Simulation summary

Calculations on n-type carriers in In₂SeS₂ [No. 109] with r2SCAN + SOC yield a maximum S²σ/τ at 300 K of 2.1 ×10¹⁰ W/(m K² s), a maximum S²σ/τ at 600 K of 5.7 ×10¹⁰ W/(m K² s) and a maximum S²σ/τ at 900 K of 10 ×10¹⁰ W/(m K² s).
Calculations on n-type carriers in copper(I) dicyanamide [No. 63] with r2SCAN + SOC yield a maximum S²σ/τ at 600 K for abs(S) ≥ 100 μV/K of 22 ×10¹⁰ W/(m K² s).
Calculations on holes in ScTaCo2Sb2 [Pmn21] with HSE06 + SOC yield a maximum S²σ/τ at 300 K of 9.1 ×10¹⁰ W/(m K² s), a maximum S²σ/τ at 600 K of 27 ×10¹⁰ W/(m K² s) and a maximum S²σ/τ at 900 K of 43 ×10¹⁰ W/(m K² s).
With HSE06 + SOC, we obtain for holes in TaLu₃O₇ [No. 2] a maximum S²σ/τ at 300 K of 9.4 ×10¹⁰ W/(m K² s), a maximum S²σ/τ at 600 K of 13 ×10¹⁰ W/(m K² s) and a maximum S²σ/τ at 900 K of 15 ×10¹⁰ W/(m K² s).
With HSE06 + SOC, we obtain for holes in CuNaTe [No. 129] a maximum S²σ/τ at 300 K of 6.8 ×10¹⁰ W/(m K² s), a maximum S²σ/τ at 600 K of 23 ×10¹⁰ W/(m K² s) and a maximum S²σ/τ at 900 K of 42 ×10¹⁰ W/(m K² s).
Calculations on holes in ordered Sn₀.₂₅Ge₀.₇₅S [No. 6] with HSE06 + SOC yield a maximum S²σ/τ at 300 K for abs(S) ≥ 100 μV/K of 11 ×10¹⁰ W/(m K² s).
Calculations on electrons in Sr3ZnSb2O9 [P-3m1] with r2SCAN + SOC yield a maximum S²σ/τ at 300 K of 2.0 ×10¹⁰ W/(m K² s), a maximum S²σ/τ at 600 K of 5.6 ×10¹⁰ W/(m K² s) and a maximum S²σ/τ at 900 K of 10 ×10¹⁰ W/(m K² s).
Calculations on holes in Pb₆Se₅ [No. 12] with HSE06 + SOC yield a maximum S²σ/τ at 300 K of 5.8 ×10¹⁰ W/(m K² s), a maximum S²σ/τ at 600 K of 13 ×10¹⁰ W/(m K² s) and a maximum S²σ/τ at 900 K of 12 ×10¹⁰ W/(m K² s).
Calculations on holes in Ti2ReB2 [P4/mbm] with r2SCAN + SOC (remark: The undoped crystal's own electrons and holes change the coefficient by 10 μV/K or more up to 10²¹ per cm³ at 300 K, up to 10²¹ at 600 K and up to 10²¹ at 900 K, and the second set's often at heavier doping and lower temperature too. Those values hang on the overlap, and on giving electrons and holes the same relaxation time. r2SCAN can close a real gap. HSE06 gives these bands no gap) yield a maximum S²σ/τ at 300 K of 0.86 ×10¹⁰ W/(m K² s), a maximum S²σ/τ at 600 K of 2.6 ×10¹⁰ W/(m K² s) and a maximum S²σ/τ at 900 K of 5.4 ×10¹⁰ W/(m K² s).
With HSE06 + SOC, we obtain for holes in indium monobismuthide [No. 129] a maximum S²σ/τ at 300 K of 8.3 ×10¹⁰ W/(m K² s), a maximum S²σ/τ at 600 K of 25 ×10¹⁰ W/(m K² s) and a maximum S²σ/τ at 900 K of 49 ×10¹⁰ W/(m K² s).
Calculations on electrons in KAuS [Cmcm] with r2SCAN + SOC yield a maximum S²σ/τ at 600 K for abs(S) ≥ 100 μV/K of 12 ×10¹⁰ W/(m K² s).
Calculations on holes in ZrIn₃Y₃Se₈ [No. 166] with HSE06 + SOC yield a maximum S²σ/τ at 300 K of 2.3 ×10¹⁰ W/(m K² s), a maximum S²σ/τ at 600 K of 6.4 ×10¹⁰ W/(m K² s) and a maximum S²σ/τ at 900 K of 11 ×10¹⁰ W/(m K² s).